DFT results

A Si_O center in amorphous Si₄₀N₄₀O₂₀ was studied in HSE (remark: this method missed its lab check in oxides; a learned potential made the glass; often inside a band), where its standard deviation of the vertical 0 → -1 trap level above the valence band edge, taken over sites equals 0.52 eV.
A Eu_Hf center in amorphous O₆₆.₆₇Hf₃₃.₃₃ was studied in HSE (remark: this method missed its lab check; a learned potential made the glass), where its standard deviation of the vertical 0 → -1 trap level above the valence band edge, taken over sites equals 0.26 eV, its standard deviation of the vertical -1 → -2 trap level above the valence band edge, taken over sites equals 0.26 eV and its standard deviation of the vertical -2 → -1 trap level above the valence band edge, taken over sites equals 0.27 eV.
An Oᵢ center in amorphous O₆₆.₆₇Ti₃₃.₃₃ was studied in HSE (remark: this method missed its lab check; a learned potential made the glass; only 2 of 6 sites gave a value), where its standard deviation of the vertical -2 → -1 trap level above the valence band edge, taken over sites equals 0.02 eV.
A Sb_Nb center in amorphous O₇₁.₄₃Nb₂₈.₅₇ was studied in HSE (remark: this method missed its lab check; a learned potential made the glass; only 3 of 6 sites gave a value), where its standard deviation of the vertical +1 → 0 trap level above the valence band edge, taken over sites equals 0.10 eV.
Within HSE, Hf on La's site in amorphous La2Si2O7 (remark: this method missed its lab check; a learned potential made the glass; only 2 of 6 sites gave a value) is found to have a standard deviation of the vertical 0 → -1 trap level above the valence band edge, taken over sites of 0.31 eV.
Within HSE, a Zn_Al center in amorphous O₆₂.₅Al₂₅Hf₁₂.₅ (remark: this method missed its lab check; a learned potential made the glass) is found to have a standard deviation of the vertical 0 → -1 trap level above the valence band edge, taken over sites of 0.21 eV.
Within HSE, an Y_Si center in amorphous O₄₅.₄₅Si₃₆.₃₆N₁₈.₁₈ (remark: this method missed its lab check in oxides; a learned potential made the glass; HSE06 spreads holes too much in silica) is found to have a standard deviation of the vertical 0 → -1 trap level above the valence band edge, taken over sites of 0.49 eV.
A Li_Zn center in amorphous O₆₀Zn₂₀Sn₂₀ was studied in HSE (remark: this method missed its lab check; a learned potential made the glass), where its standard deviation of the vertical 0 → -1 trap level above the valence band edge, taken over sites equals 0.45 eV.